When KInS (P21/m) (+3% biaxial strain in the (001) plane, other dimensions held) is calculated with GGA-PBEsol, the static dielectric constant ε0 is 15.5.
We ran r²SCAN on SrCaF4 (P4/mmm) (at 600 K) and found that its heat-carrier mean free path (median) is 6.3 nm, its median group velocity vg of the heat carriers is 3.0 km s⁻¹ and its median phonon lifetime (heat-carrying modes) is 1.9 ps.
When Ni2CrMo (I4/mmm, #139) is calculated with r²SCAN, the hyperbolic bandwidth is 0.00 eV and the average imaginary part of the interband relative permittivity (800–2500 nm) is 54.
We ran r²SCAN+U+rVV10 on Mn3K6Br14 (P3, #143) and found that its Curie temperature TC is 21 K, its mean-field ordering temperature is 31 K, its Curie–Weiss temperature is 18 K, its total magnon bandwidth W_mag is 9.5 meV, its magnon stiffness is 21 meV Å² and its exchange stiffness coefficient is 0.14 pJ/m.